formula; space group; method; result
Fe2Se3; Imm2; r2SCAN; unit-cell volume (10 atoms) 244.2 Å³
Li2CdSiTeSe3; Cm; HSE06; "unit-cell volume 406.8 Å³; number of formula units Z 2; volume per atom 25.42 Å³"
TiW3CN3; Amm2; PBEsol; unit-cell volume (16 atoms) 159.0 Å³
SrGeN; P4/nmm; r2SCAN; "unit-cell volume 111.4 Å³; number of formula units Z 2"
CoNiSi2P2; R3m; LDA; unit-cell volume (hexagonal axes, Z = 3) 227.6 Å³
HoThSbO2; P4/mmm; r2SCAN; unit-cell volume (10 atoms) 196.7 Å³
Ti2B; Fd-3m; LDA; "unit-cell volume 658.4 Å³; number of formula units Z 16"
RbNaTe; P4/nmm; PBEsol; unit-cell volume (Z = 2) 218.9 Å³
BaInSiH; R-3m; r2SCAN+rVV10; unit-cell volume (hexagonal axes, 48 atoms) 1155 Å³
MgZn2S3; Cmc21; r2SCAN; unit-cell volume (Z = 4) 493.4 Å³
PtGaSi; F-43m; LDA; "unit-cell volume 194.5 Å³; number of atoms in the cell 12; volume per atom 16.21 Å³"
Sc4RhTe; Pnma; r2SCAN; unit-cell volume (24 atoms) 517.9 Å³